cubic In4P3Bi in P-43m, No. 215 by GFN1-xTB (tight binding) → conventional cell volume 239.8 Å³, number of atoms in the cell 8
trigonal Y3PTe2 in P-3m1, No. 164 by MACE-MPA-0 (machine-learned potential) → cell volume V 161.6 Å³, number of atoms in the cell 6, volume per atom 26.93 Å³
rhombohedral Ag3BO3 (silver(I) orthoborate) in R32, No. 155 by r2SCAN → unit cell volume (hexagonal axes) 280.3 Å³, number of formula units Z 3
monoclinic NbWS4 in Cm, No. 8 by rev-vdW-DF2 → unit cell volume (Z = 2) 222.4 Å³, volume per atom 18.53 Å³
orthorhombic Fe2Co3Mn3 in Pmmm, No. 47 by MEAM (force field) → unit-cell volume (8 atoms) 92.82 Å³, volume per atom 11.60 Å³
rhombohedral Ti2AlGaO6 in R3, No. 146 by MACE-MPA-0 (machine-learned potential) → unit-cell volume (hexagonal axes, 30 atoms) 303.8 Å³
orthorhombic Ni2Cu3 in Immm, No. 71 by PBE → conventional cell volume (Z = 2) 114.7 Å³, volume per atom 11.47 Å³
trigonal HfZrSiO6 in P3m1, No. 156 by r2SCAN → unit cell volume 88.85 Å³, number of formula units Z 1
Rb2ZnO2 in Ibam by r2SCAN+D3(BJ) → volume of the conventional unit cell 368.8 Å³, number of formula units Z 4
Ba2NiAgN in P4/mmm by r2SCAN → conventional cell volume 119.9 Å³, number of formula units Z 1
orthorhombic Zn2Cd2SSeTe2 in Fmm2, No. 42 by revPBE0 → volume of the conventional unit cell 912.0 Å³, number of formula units Z 4
orthorhombic ScPt2Si in Cmcm, No. 63 by optB86b-vdW → volume of the conventional unit cell 254.4 Å³, number of formula units Z 4
Fe2OSe in P4/mmm by r2SCAN+rVV10 (remark: not the ground state; doubtful) → unit cell volume 57.11 Å³, number of formula units Z 1
KCuO in I4/mmm by PBEsol → cell volume 457.8 Å³, number of atoms in the cell 24
tetragonal LaY4Cd in P4/mmm, No. 123 by SG4 → unit cell volume 180.3 Å³, number of formula units Z 1
monoclinic InGa3N3As in Cm, No. 8 by HSE06 → volume of the unit cell (16 atoms) 234.7 Å³
tetragonal MgCd2ZnTe4 in P-42m, No. 111 by HSE06 → cell volume (8 atoms) 265.9 Å³
orthorhombic Rh4SnSb in Pmn21, No. 31 by r2SCAN → cell volume 190.3 Å³, number of atoms in the cell 12
LaScSe3 in Pnma by r2SCAN → unit-cell volume (Z = 4) 519.0 Å³, volume per atom 25.95 Å³
orthorhombic RbKCu2O4 in Amm2, No. 38 by MACE-MPA-0+D3(BJ) (machine-learned potential) (remark: doubtful: it relaxed to a cell whose proportions differ from the given one's by over 8%) → conventional cell volume 289.6 Å³, number of atoms in the cell 16, volume per atom 18.10 Å³
Ni2GaAs in Pmn21 by PBEsol → conventional cell volume (Z = 2) 105.4 Å³
MgGa2Se4 in P-42m by PBEsol+D3(BJ) → cell volume V (7 atoms) 167.5 Å³
orthorhombic ZrTiSi4 in Amm2, No. 38 by TM → volume of the unit cell (12 atoms) 181.3 Å³
monoclinic Ge2S4F in C2, No. 5 by r2SCAN+rVV10 → unit cell volume (Z = 16) 2485 Å³